Ca2VO3 (P-3m1), gap: HSE06, wavelength: 589, thickness: 500 by r²SCAN+U with independent particles and HSE06's gap → abs. coeff. (589 nm) 0.00 per μm, photovoltaic efficiency limit for an absorber thickness of 500 nm 1.8 %, high-frequency dielectric constant ε∞ in the independent-particle approximation 4.10, Abbe's number 19.6